DFT results

According to optB88-vdW, NiAs-type MoN [P63/mmc] has a volume of the conventional unit cell of 40.52 Å³, a number of atoms in the cell of 4 and a volume per atom of 10.13 Å³.